{"compound": "amorphous Ga2O3", "system": "N_i", "method": "hybrid DFT (HSE06)", "remark": "this method missed its lab check; a learned potential made the glass; only 3 of 6 sites gave a value", "standard deviation of the vertical -2 → -1 trap level above the valence band edge, taken over sites [eV]": 0.30}
{"compound": "amorphous Y2O3", "system": "interstitial Na", "method": "hybrid DFT (HSE06)", "remark": "this method missed its lab check; a learned potential made the glass; only 2 of 6 sites gave a value", "standard deviation of the vertical 0 → +1 trap level above the valence band edge, taken over sites [eV]": 0.21}
{"compound": "amorphous Ta2O5", "system": "interstitial Cl", "method": "hybrid DFT (HSE06)", "remark": "this method missed its lab check; a learned potential made the glass; often inside a band", "standard deviation of the vertical 0 → +1 trap level above the valence band edge, taken over sites [eV]": 0.26}
{"compound": "amorphous Sc2O3", "system": "Y_Sc", "method": "hybrid DFT (HSE06)", "remark": "this method missed its lab check; a learned potential made the glass; only 3 of 6 sites gave a value", "standard deviation of the vertical +1 → 0 trap level above the valence band edge, taken over sites [eV]": 0.59}
{"compound": "amorphous Zr2Al2O7", "system": "Hf_Zr", "method": "hybrid DFT (HSE06)", "remark": "this method missed its lab check; a learned potential made the glass; only 3 of 6 sites gave a value", "standard deviation of the vertical +1 → 0 trap level above the valence band edge, taken over sites [eV]": 0.39}
{"compound": "amorphous La2O3", "system": "interstitial B", "method": "hybrid DFT (HSE06)", "remark": "this method missed its lab check; a learned potential made the glass", "standard deviation of the vertical +1 → +2 trap level above the valence band edge, taken over sites [eV]": 0.18}
{"compound": "amorphous Si4N2O5", "system": "H_N", "method": "hybrid DFT (HSE06)", "remark": "this method missed its lab check in oxides; a learned potential made the glass; HSE06 spreads holes too much in silica", "standard deviation of the vertical +2 → +1 trap level above the valence band edge, taken over sites [eV]": 0.92, "standard deviation of the vertical +1 → 0 trap level above the valence band edge, taken over sites [eV]": 0.64}
{"compound": "amorphous Si2N2O", "system": "As_Si", "method": "hybrid DFT (HSE06)", "remark": "this method missed its lab check in oxides; a learned potential made the glass; only 2 of 6 sites gave a value", "standard deviation of the vertical -1 → 0 trap level above the valence band edge, taken over sites [eV]": 0.18}